Calculated properties

Ag2 Al6 Pd1 in Immm, orthorhombic / r2SCAN / energy above the hull (EAH) 15 meV per atom / cohesion energy 3.72 eV atom⁻¹ / N(E$_{F}$) 0.32 per eV per atom / Sommerfeld parameter γ from the bare DOS at E$_{F}$ 6.75 mJ/(mol K²) / ρ 4.96 g/cm3
Al2 Hf1 Pd4 Y1 in P$\bar{6}$m2, hexagonal / r2SCAN / energy above the hull (EAH) 11 meV per atom / cohesion energy 5.15 eV atom⁻¹ / N(E$_{F}$) 0.59 per eV per atom / Sommerfeld parameter γ from the bare DOS at E$_{F}$ 11.20 mJ/(mol K²) / ρ 8.72 g/cm3 / SOC-corrected formation energy -0.889 eV atom⁻¹
Ag1 Hf3 Mn2 (110) in P4/mmm, tetragonal, 4.4 Å slab / PBEsol+DMFT / Sommerfeld coefficient 55.314 mJ/(mol K²)
Ge2 Mg1 in R$\bar{3}$m, rhombohedral / r2SCAN / standard entropy at 298.15 K 104.46 J/(mol K)
CoIr2In3 in P-3m1 / PBEsol+DMFT / Sommerfeld coefficient 33.456 mJ/(mol K²)
Li2PdGa in F-43m / r2SCAN / heat capacity C$_{v}$ at 50 K 23.6 J/(mol K) / heat capacity C$_{v}$ at 100 K 48.8 J/(mol K) / heat capacity C$_{v}$ at 200 K 76.8 J/(mol K) / heat capacity C$_{v}$ at 298 K 87.6 J/(mol K) / heat capacity C$_{v}$ at 600 K 96.4 J/(mol K) / heat capacity C$_{v}$ at 1000 K 98.4 J/(mol K)
Ag4 La3 Si2 in C2/m, monoclinic / r2SCAN / energy above the hull (EAH) 29 meV per atom / cohesion energy 4.11 eV atom⁻¹ / N(E$_{F}$) 0.29 per eV per atom / Sommerfeld parameter γ from the bare DOS at E$_{F}$ 6.21 mJ/(mol K²) / ρ 6.91 g/cm3
Hf1 Ru1 Zn1 Zr1 in I4/mmm, tetragonal / PBEsol+DMFT / Sommerfeld coefficient 2.676 mJ/(mol K²)
Ag2 P2 Si1 in I$\bar{4}$2d, tetragonal, element: Ag / r²SCAN, harmonic / upper edge divided by lower edge of the lowest-frequency gap in the r2SCAN phonon spectrum (set to 1 without a gap) 1.25 / vibrational zero-point energy at the r²SCAN level 40.8 meV per atom / vib. entropy (298 K, r2SCAN) 165.5 J/(mol K) / silver phonon band centre ω$_{av}$ (r2SCAN) 78 1/cm / Ag-sublattice mean force constant at the r2SCAN level 53 N/m / r2SCAN rms vibrational amplitude of Ag per Cartesian direction at 0 K 0.0506 Å
Bi3 Ca3 Ga1 in Pnma, orthorhombic / r²SCAN+rVV10 / energy above the hull (EAH) 7 meV per atom / cohesion energy 3.30 eV atom⁻¹ / N(E$_{F}$) 0.04 per eV per atom / Sommerfeld parameter γ from the bare DOS at E$_{F}$ 0.70 mJ/(mol K²) / ρ 6.31 g/cm3 / SOC-corrected formation energy -0.810 eV atom⁻¹
Rb4ScU3S8 in R-3m / r²SCAN+rVV10 / energy above the hull (EAH) 11 meV per atom / cohesion energy 4.94 eV atom⁻¹ / N(E$_{F}$) 0.18 per eV per atom / Sommerfeld parameter γ from the bare DOS at E$_{F}$ 6.7 mJ/(mol K²) / ρ 5.20 g/cm3 / SOC-corrected formation energy -1.797 eV atom⁻¹
Rh3 Sn1 Ti2 in P$\bar{3}$m1, trigonal / r2SCAN / energy above the hull (EAH) 50 meV per atom / cohesion energy 5.57 eV atom⁻¹ / N(E$_{F}$) 0.73 per eV per atom / Sommerfeld parameter γ from the bare DOS at E$_{F}$ 10.38 mJ/(mol K²) / ρ 9.31 g/cm3 / SOC-corrected formation energy -0.746 eV atom⁻¹
Fe1 Nb3 Se10 in Pm, monoclinic / r²SCAN+rVV10 / energy above the hull (EAH) 17 meV per atom / cohesion energy 4.46 eV atom⁻¹ / N(E$_{F}$) 0.29 per eV per atom / Sommerfeld parameter γ from the bare DOS at E$_{F}$ 9.7 mJ/(mol K²) / ρ 6.04 g/cm3 [measured: Fe1 Nb3 Se10 (P21/m): density = 6.12 g/cm³]
S10 V4 Zr1 in P$\bar{3}$m1, trigonal, -3% (0001) biaxial strain / PBEsol+DMFT / Sommerfeld coefficient 42.90 mJ/(mol K²)
TiTaInC in P-6m2 / PBEsol+DMFT / Sommerfeld coefficient 3.516 mJ/(mol K²)
Ba1 La2 Ni9 in R$\bar{3}$m, rhombohedral / r2SCAN / energy above the hull (EAH) 121 meV per atom / cohesion energy 4.41 eV atom⁻¹ / N(E$_{F}$) 0.61 per eV per atom / Sommerfeld parameter γ from the bare DOS at E$_{F}$ 17.4 mJ/(mol K²) / ρ 8.49 g/cm3